Simulation summary

r2SCAN meta-GGA run on Ca2TiTaN4 in P2/m finished: Re(ε) at 633 nm = 6.2, imaginary part of the dielectric function at 633 nm = 0.73
HSE06 hybrid DFT run on trigonal Na2UF6(11-20) in P-3, terminated by a half-occupied layer of F over a half-occupied layer of F and F, from the bulk band edges finished: surface IP = 7.1 eV
r²SCAN with HSE06 band edges run on Cu2InAlS4 in I-4, interstitial H finished: E(1+/1-) - E_VBM = 1.32 eV, E_CBM - E(1+/1-) = 0.75 eV
r²SCAN+rVV10 run on tetragonal Ba2Eu2BiSbO in I4mm finished: mean Bader atomic volume of barium = 30.7 Å3, mean Bader atomic volume of europium = 20.8 Å3, mean Bader atomic volume of bismuth = 53.6 Å3, mean Bader atomic volume of antimony = 52.0 Å3, mean Bader atomic volume of oxygen = 15.7 Å3